{"formula": "tungsten aluminum boride W2AlB2", "sg": "P4/mbm", "case": "(210)-oriented surface", "xc": "r2SCAN", "surface energy γ [J/m²]": 2.6}
{"formula": "CaPb15Tm8Sb8O48", "sg": "P1", "case": "(1-10) surface", "xc": "r2SCAN", "surface energy γ [J/m²]": 0.8}
{"formula": "scandium oxide Sc6O5", "sg": "C2/m", "case": "(010)-oriented surface, 14.1 Å thick film", "xc": "HSE06", "remark": "doubtful: it includes the strain energy of another functional's geometry", "surface energy γ [J/m²]": 1.4}
{"formula": "Tl2Pt3Sb2O12(023) surface", "sg": "C2/m", "xc": "r2SCAN+rVV10", "surface energy γ [J/m²]": 1.1}
{"formula": "Sc-Al compound Sc2Al", "sg": "P63/mmc", "case": "(10-12)-oriented surface", "xc": "r2SCAN", "surface energy γ [J/m²]": 1.4}
{"formula": "Sc-Ir-Ag compound Sc3IrAg2", "sg": "Cmmm", "case": "(100)-oriented surface, Sc3IrAg2 termination above Sc3IrAg2", "xc": "r2SCAN", "surface energy γ [J/m²]": 1.2}
{"formula": "strontium platinum hydride SrPtH3", "sg": "C2/c", "case": "(11-1)-oriented surface", "xc": "r2SCAN+rVV10", "surface energy γ [J/m²]": 0.6}
{"formula": "scandium tin antimonide Sc4SnSb3", "sg": "Pm-3m", "case": "(100)-oriented surface", "xc": "r2SCAN", "surface energy γ [J/m²]": 0.7}
{"formula": "SrTeO4", "sg": "Pbcn", "case": "(001) surface, 7.6 Å film", "xc": "HISS", "remark": "doubtful: it includes the strain energy of another functional's geometry", "surface energy γ [J/m²]": 0.9}
{"formula": "LaSb3O9", "sg": "Cmcm", "case": "(001) surface", "xc": "r2SCAN", "surface energy γ [J/m²]": 1.3}
{"formula": "L12 FePd3", "sg": "Pm-3m", "case": "(311) surface, 3.5 Å film", "xc": "HSE06", "remark": "doubtful: it includes the strain energy of another functional's geometry", "surface energy γ [J/m²]": 1.6}
{"formula": "Ca2NF(10-14) surface", "sg": "R-3m", "xc": "r2SCAN", "surface energy γ [J/m²]": 0.7}
{"formula": "calcium manganese oxide Ca4Mn2O7", "sg": "Cmce", "case": "(100)-oriented surface", "xc": "r2SCAN", "surface energy γ [J/m²]": 0.9}
{"formula": "Ba4FeNbO8", "sg": "Cmmm", "case": "(100) surface", "xc": "r2SCAN", "surface energy γ [J/m²]": 0.5}
{"formula": "Ga-Sn-Bi compound Ga2SnBi2", "sg": "I4/mmm", "case": "(001)-oriented surface", "xc": "r2SCAN+rVV10", "surface energy γ [J/m²]": 0.4}
{"formula": "Cu-Au-In compound Cu3Au4In", "sg": "I4/mmm", "case": "(112)-oriented surface", "xc": "r2SCAN", "remark": "perhaps lowered by a distortion", "surface energy γ [J/m²]": 1.0}